According to DFT (r2SCAN), ScZrSn (P4/nmm) has a magnetic moment per formula unit of 0.00 μB.

At the DFT (r2SCAN) level, Ca3Ag5 (P-62m) shows a magnetic moment per formula unit of 0.00 μB.

According to r2SCAN+U+rVV10, NiMnCl6 (R-3) has a magnetic moment per formula unit of 5.00 μB.

At the DFT (r2SCAN) level, Ti₈GeSi₇ (P1̄) shows a magnetic moment per formula unit of 0.00 μB.

According to DFT (LDA), Sn₂CrTe₂F₂ (P4̄m2) (remark: not the ground state) has a magnetic moment per formula unit of 0.00 μB.

According to r2SCAN+rVV10, NaZn₂F₅ (Cmcm) has a magnetic moment per formula unit of 0.00 μB.

At the MGGAC level, Mn₃FeAl₄ (P4/mmm) shows a magnetic moment per formula unit of 11.03 μB.

At the vdW-DF3-opt2 level, Ni2TiAl (Fm-3m) shows a magnetic moment per formula unit of 0.00 μB.

At the r2SCAN+rVV10 level, Mn₃Ga (P6₃/mmc) shows a magnetic moment per formula unit of 10.51 μB.

According to DFT (r2SCAN), Fe₆GaGe (P4/mmm) has a magnetic moment per formula unit of 15.23 μB.

According to DFT (r2SCAN), Ca₅Lu₅Co₂Ni₁₄GaSi₃ (P1̄) (remark: the magnetic order is undecided) has a magnetic moment per formula unit of 0.00 μB.

According to r2SCAN+U, CaNdCoO₄ (I4mm) (remark: 4f moments left out) has a magnetic moment per formula unit of 0.00 μB.

At the DFT (r2SCAN) level, ZnSO₄ (Cmcm) shows a magnetic moment per formula unit of 0.00 μB.

According to DFT (r2SCAN), PtPdNi4 (F-43m) (remark: doubtful) has a magnetic moment per formula unit of 3.40 μB.

According to hybrid DFT (HSE06), Ga₂₈Al₃SbO₄₈ (P1) has a magnetic moment per formula unit of 0.00 μB.

At the DFT (r2SCAN) level, SrBeBiH (P3̄m1) shows a magnetic moment per formula unit of 0.00 μB.

According to B3LYP, MnPd₂O₆ (P3̄1m) has a magnetic moment per formula unit of 3.00 μB.

According to DFT-PBEsol, L12 Fe₃Al (Pm3̄m) has a magnetic moment per formula unit of 6.77 μB.

At the DFT-PBE level, Fe₂O₃ (Cmc2₁) shows a magnetic moment per formula unit of 0.00 μB.

According to r2SCAN+SOC, NaMoCl₆ (R3̄) (remark: another spin order may be lower) has a magnetic moment per formula unit of 1.00 μB.

According to DFT (r2SCAN), YGa (Pnma) has a magnetic moment per formula unit of 0.2 μB.

According to r2SCAN+D4, Ge2Te3Br4 (P-3m1) has a magnetic moment per formula unit of 0.00 μB.

At the r2SCAN+U level, AgCuPdF6 (P42nm) shows a magnetic moment per formula unit of 0.00 μB.

At the r2SCAN+rVV10 level, HgZnGa3As3Se2 (R3m) shows a magnetic moment per formula unit of 0.00 μB.

At the r2SCAN+rVV10 level, LiGaGe-type LiZnSb shows a magnetic moment per formula unit of 0.00 μB.

At the DFT (r2SCAN) level, PbSc2RuO6 (R3) (remark: another spin order may be lower) shows a magnetic moment per formula unit of 2.0 μB.

According to DFT (r2SCAN), Sc₂BiS (R3̄m) has a magnetic moment per formula unit of 0.00 μB.

According to r2SCAN+rVV10, Ca₂LaTaO₆ (Pc) has a magnetic moment per formula unit of 0.00 μB.

According to DFT (r2SCAN), BaPdIn₂ (Cmcm) has a magnetic moment per formula unit of 0.00 μB.

According to DFT (r2SCAN), TiFeO₃ (Amm2) (remark: another spin order may be lower) has a magnetic moment per formula unit of 4.0 μB.

According to hybrid DFT (HSE06), L-Mg₂NF has a magnetic moment per formula unit of 0.00 μB.

At the DFT (r2SCAN) level, Rh₂H₃ (P3̄m1) (remark: the magnetic order is undecided) shows a magnetic moment per formula unit of 0.00 μB.